DFT results

DFT-r2SCAN run on Cd2BeO3 (space group Cmc2_1) (remark: signs depend on the cell's orientation) finished: d33 coefficient for second-harmonic generation = 14.8 pm/V, d31 coefficient for second-harmonic generation = -5.68 pm/V, d32 coefficient for second-harmonic generation = -0.45 pm/V
DFT-r2SCAN run on CuInSiSe4 (space group I-4) (remark: signs depend on the cell's orientation) finished: d31 coefficient for second-harmonic generation = 49.4 pm/V, d14 coefficient for second-harmonic generation = 26.1 pm/V
DFT-r2SCAN run on Zn3BeS4 (space group I-42m) (remark: signs depend on the cell's orientation) finished: d14 coefficient for second-harmonic generation = -7.47 pm/V